Calculated properties

DFT-HSE06 run on a-GeO₂, nitrogen on the oxygen site (N_O), mean of the individual site values (remark: this method failed its lab check; a learned potential made the glass) finished: ε(1+/0) − Ev = 1.53 eV, Ec − ε(1+/0) = 3.69 eV, ε(0/1−) − Ev = 3.15 eV, Ec − ε(0/1−) = 2.07 eV
DFT-r2SCAN run on LaAu3Sc4O12 in Im-3 finished: La RMS displacement per axis at 0 K = 0.033 Å, Au RMS displacement per axis at 0 K = 0.027 Å, Sc RMS displacement per axis at 0 K = 0.040 Å, O RMS displacement per axis at 0 K = 0.053 Å
DFT-r2SCAN run on Hf5Ga2Sb in I4/mcm finished: calculated energy gap including spin-orbit interaction = 0.00 eV
r2SCAN and HSE06 run on Ba3CuNb2O9 in C2/m finished: high-frequency dielectric constant ε∞ = 4.61, ionic contribution to the dielectric constant = 39.5, optical index n = 2.15, Δn = 0.052, reflectance R (hν < Eg) = 0.133, αel = 26.8 Å³ per formula unit
DFT-r2SCAN run on orthorhombic Ag₆ZnSn in Amm2, #38 (remark: metallic, and in good metals electrons carry most of the heat) finished: electron thermal conductivity ke at room temperature (WF law) = 84 W/mK, ratio of bulk modulus to shear modulus = 4.46, longitudinal sound velocity = 3.54 km/s, vt = 1.47 km/s, Debye sound velocity vD = 1.66 km/s, Debye characteristic temperature = 190 K, minimum phonon thermal conductivity = 0.53 W/mK
DFT-HSE06 run on trigonal K₃MgV₂F₉ in P-3m1, #164 finished: calculated smallest valence-to-conduction band separation at the same k-point = 4.04 eV
r2SCAN with HSE06 band edges run on zinc-blende GaP in F-43m, P on Ga's site finished: ε(2+/1+) − Ev = 0.89 eV, Ec − ε(2+/1+) = 1.38 eV, ε(1+/0) − Ev = 1.29 eV, Ec − ε(1+/0) = 0.97 eV, ε(0/1−) − Ev = 1.83 eV, Ec − ε(0/1−) = 0.43 eV
DFT-r2SCAN run on Y5PdAu4 in P4/mmm finished: Y 4d PDOS per atom integrated over occupied states = 2.1, mean energy of the filled yttrium 4d states measured from the Fermi level = -2.55 eV, Pd 4d PDOS per atom integrated over occupied states = 9.3, mean energy of the filled palladium 4d states measured from the Fermi level = -3.27 eV, Au 5d PDOS per atom integrated over occupied states = 9.6, mean energy of the filled gold 5d states measured from the Fermi level = -5.07 eV
DFT-r2SCAN run on titanium-zirconium-silicon metallic glass (57 at.% Ti, 33 at.% Zr and 10 at.% Si) (remark: a learned potential made the glass) finished: density (d) = 5.305 g/cm3, average number of nearest neighbors per atom = 12.093, avg. bond length = 2.980 Å, energy of formation ΔEf = -0.073 eV per atom
DFT-r2SCAN run on Ca4Mg4Ru3H22 in P-43m finished: shortest Ru–H bond length = 1.68 Å, shortest Mg–H bond length = 1.87 Å, shortest Ca–H bond length = 2.38 Å
PET-OMat-S (machine-learned potential) run on Rh2PtGa in P4/mmm, on the lattice of Rh2PtSn finished: lowest ω_opt(Γ) (< 0 if imaginary) = 73.24 cm⁻¹
DFT-r2SCAN run on beta′-NbRu, (001) surface, half a layer of Ru termination above Nb finished: average surface stress (fxx + fyy)/2 (positive in tension) = 1.9 N/m